[PBEsol+DMFT at 600 K with a fixed double counting] VCrMn4Co6B6 (space group Pmm2), double counting: fixed, bands: pbesol, kelvin: 600: magnetic ions' share of the states at the poorer edge of the gap by DMFT, taken as 0 if there is no gap or a wide band sets it = 0.00 %
[PBEsol+DMFT at 600 K] CuSiO3 (space group Pmma), double counting: following, bands: pbesol, kelvin: 600: magnetic ions' share of the states at the poorer edge of the gap by DMFT, taken as 0 if there is no gap or a wide band sets it = 43 %